Computed values

According to r²SCAN, triclinic InGaAl10N10As2 (space group P1) has a volume of the unit cell of 299.4 Å³, a number of formula units Z of 1 and a volume per atom of 12.48 Å³.

According to r²SCAN+rVV10, monoclinic InAlS2 (space group C2/m) has a volume of the unit cell of 396.4 Å³ and a number of formula units Z of 4.

At the r²SCAN+rVV10 level, L12 La3In (space group Pm-3m) shows a volume of the unit cell of 128.0 Å³ and a number of formula units Z of 1.

At the HSE level, tetragonal AgCuGaAlTe4 (space group I-4) shows a volume of the unit cell (16 atoms) of 467.4 Å³ and a volume per atom of 29.21 Å³.